Calculated properties

crystal & symmetry & functional & result \\
\hline
Ca2SCl2 & P-3m1 & DFT (LDA) & cell volume V (Z = 1) 119.0 Å³; volume per atom 23.79 Å³ \\
CdAgBi & P6_3mc & hybrid DFT (HSE06) & volume of the conventional unit cell (6 atoms) 154.2 Å³ \\
Mg2LaHgP3 & P6_3/mmc & PET-MAD-S 1.6 (machine-learned potential) & cell volume V (Z = 2) 337.6 Å³; volume per atom 24.11 Å³ \\
La2PtN2 & I4/mmm & r2SCAN+rVV10 & unit cell volume (10 atoms) 176.6 Å³; volume per atom 17.66 Å³ \\